Calculated properties

La₃NiAlS₇(101̄0) surface (P6₃, No. 173), outermost layer half a plane of Ni, subsurface S, from the bulk band edges by r2SCAN meta-GGA → conduction band minimum below the vacuum level 3.93 eV
orthorhombic Ca₂Si(001) surface by r2SCAN meta-GGA → surface IP 2.67 eV
YRh₂Au (P4/mmm, No. 123) by r2SCAN meta-GGA → average volume per atom 17.1 Å3/atom
Rb2Y2Te3Se (P3m1) by r2SCAN+rVV10 → mean energy of the filled tellurium 5p states measured from the valence band edge -1.72 eV, selenium 4p occupation number per atom 4.9, mean energy of the filled selenium 4p states measured from the valence band edge -2.33 eV
a-Zn₀.₇₃Ga₀.₁₃Mg₀.₀₈W₀.₀₆O₁.₁₈₅ by r2SCAN+rVV10 (remark: a learned potential made the glass) → density 5.455 g/cm^3, tensile modulus 89.342 GPa, ⟨CN_cation⟩ 4.289, average bond length 1.960 angstrom, formation energy -1.791 eV/atom
CoRhF₆ (P1̄, No. 2) by r2SCAN+U and HSE06 → largest ωLO among the polar modes 664 cm^-1
Rh2CuV (Fm-3m), on the lattice of Rh2CuPb by DFT (PBEsol) → wavenumber of the lowest-lying optical phonon at the Brillouin zone centre (negative if imaginary) 71.09 cm^-1
Ca₂BiIrO₆ (P2₁/c, No. 14) by r2SCAN meta-GGA (remark: has imaginary modes; may be too low, without LO-TO splitting) → largest phonon frequency in the Brillouin zone 622 cm^-1
HgZnSe2 (Pna21), Se vacancy, site 4a at 0.1 0.14 0.61 by r2SCAN+rVV10 with HSE06 band edges (remark: further charges may be stable) → (2+/0) charge transition level above the VBM 0.47 eV, (2+/0) charge transition level below the CBM 0.60 eV
Hf₂Ni₂GaBi (I4̄2d, No. 122) by r2SCAN+SOC (remark: The undoped crystal's own electrons and holes change the coefficient by 10 μV/K or more up to 10¹⁹ per cm³ at 600 K and up to 10²⁰ at 900 K, and the second set's often at heavier doping and lower temperature too. Those values, of which some even have their sign reversed, hang on the gap, and on giving electrons and holes the same relaxation time. HSE06 gives these bands a gap of 0.42 eV) → ni(300 K) 6.9e+15 cm^-3, ni(600 K) 1.8e+18 cm^-3, ni(900 K) 1.6e+19 cm^-3
CoNi9Ge2 (P4/mmm) by r2SCAN meta-GGA → modulus of elasticity in shear 97.9 GPa, tensile modulus 255 GPa, Poisson's ratio (μ) 0.30, density 9.28 g/cm^3, hydrostatic bulk modulus 213 GPa, A^U 0.39
SrLaPd₂Sb₂ (P6₃/mmc, No. 194) by r2SCAN+rVV10 → electronic density of states N(EF) with SO coupling 0.29 per eV per atom
Ca₄CoO₆ (R3̄c, No. 167) by r2SCAN+U → ab-plane hole mass 7.0 m_e, effective mass of holes in the c direction 6.0 m_e
a-In₀.₄₄Sn₀.₃₆Zn₀.₂O₁.₅₈ by r2SCAN+rVV10 (remark: a learned potential made the glass) → density 6.617 g/cm^3, tensile modulus 108.458 GPa, ⟨CN_cation⟩ 5.498, average bond length 2.100 angstrom, formation energy -1.735 eV/atom
Mg₃MoO₆(112̄0) surface (R3̄, No. 148) by band alignment in G0W0 (on r2SCAN's bands) (remark: from the mean of two faces 0.6 eV apart; about 0.7 eV less on a face of like energy) → surface ionization energy (G0W0) 7.85 eV, E_vac − E_CBM (G0W0, most stable face) 3.43 eV
MgHfZrZn (P4mm) by EV93 → mean density of states in a window of roughly ±0.2 eV centred on EF 0.759 states/eV per atom, mean Fermi velocity ⟨vF⟩ 3.325 10⁵ m/s
C₁₄H₁₃CuN₃OS (P1̄, No. 2) by r2SCAN+rVV10 → nearest-neighbour bond length d(N–H) 1.02 angstrom, nearest-neighbour bond length d(H–C) 1.08 angstrom, nearest-neighbour bond length d(N–C) 1.18 angstrom, nearest-neighbour bond length d(C–O) 1.30 angstrom, shortest C–C distance 1.36 angstrom, nearest-neighbour bond length d(C–S) 1.61 angstrom
ZnSn₀.₈₇₅Ge₀.₁₂₅As₂ (I4̄2d, No. 122), random-alloy phase by HSE06 hybrid DFT → calculated E_gap 0.78 eV
Ti₄Co₅Cu(101) surface (P4/mmm, No. 123), 8.7 Å thin film by DFT (PBEsol) → mean density of states in a window of roughly ±0.2 eV centred on EF 0.812 states/eV per atom, spin polarisation of the electronic states near the Fermi level -6.90 %, maximum site-projected spin moment 0.985 μB
Pb₄CdSeTe₄ (I4/mmm, No. 139) by SCAN+rVV10 → electron effective mass 0.20 m_e
Ca2Rh3Al (R-3m) by r2SCAN meta-GGA → formation energy per atom -0.65 eV/atom
CaCd2Cl6 (R3) by r2SCAN+rVV10 → electron density-of-states effective mass 0.47 m_e, CB effective density of states at 300 K 8e+18 cm^-3, energy offset of the second conduction band from the first 1.65 eV, effective hole mass 6.3 m_e, density-of-states mass md* for holes 15 m_e, 300 K effective density of valence-band states NV 1.4e+21 cm^-3
ScGaSe2Te (Imm2) by WC → mean density of states in a window of roughly ±0.4 eV centred on EF 0.315 states/eV per atom, mixing energy relative to Sc₂Se₂Te and Ga₂Se₂Te in the Immm structure 72.83 meV/atom
CdI2-type CoBr₂(0001) surface, outermost layer Br, subsurface Co, from the bulk band edges by HSE06 hybrid DFT → conduction band minimum below the vacuum level 3.93 eV
V₂Nb₃Ta₂C₇ (R3m, No. 160) by DFT-LDA → mean density of states in a window of roughly ±0.4 eV centred on EF 0.431 states/eV per atom
sinoite (Si₂N₂O), H interstitial paired with B replacing Si by HSE06 hybrid DFT (remark: B_Si–H_i(-2) is lower with its parts further apart) → total magnetic moment in charge state -2 0 μB
MnFeCo2 (P4/mmm), (100) surface, ending in 2 Co over MnFe by r2SCAN meta-GGA → vacuum work function 3.94 eV
AgMoO₂(PO₄) (P2₁/c, No. 14), O self-interstitial by r2SCAN with HSE06 band edges → (2+/1+) charge transition level above the VBM 0.64 eV, (2+/1+) charge transition level below the CBM 2.71 eV, (1+/0) charge transition level above the VBM 0.95 eV, (1+/0) charge transition level below the CBM 2.40 eV, (0/2-) charge transition level above the VBM 2.15 eV, (0/2-) charge transition level below the CBM 1.21 eV
SrLi₂SiTe₄ (I4̄2m, No. 121), biaxially strained by +1.6% in the (001) plane by r2SCAN meta-GGA → wavenumber of the lowest-lying optical phonon at the Brillouin zone centre (negative if imaginary) 52.95 cm^-1
KAl(CO3)(OH)2 (Cmcm), electrons by r2SCAN+SOC → Seebeck coefficient (1e+18 cm⁻³ doping, 300 K) -432 μV/K, Seebeck coefficient (1e+19 cm⁻³ doping, 300 K) -239 μV/K, Seebeck coefficient (1e+20 cm⁻³ doping, 300 K) -85 μV/K, Seebeck coefficient (1e+21 cm⁻³ doping, 300 K) -49 μV/K
CuGaGeS₄ (I4̄, No. 82), absolute temperature 300 K by r2SCAN meta-GGA → cutoff frequency for 50% of the phonon heat transport in 100 nm grains 59 cm^-1, cutoff frequency for 90% of the phonon heat transport in 100 nm grains 89 cm^-1
TiTa₂VS₈ (P2/m, No. 10) by HSE03 → calculated E_gap 0.00 eV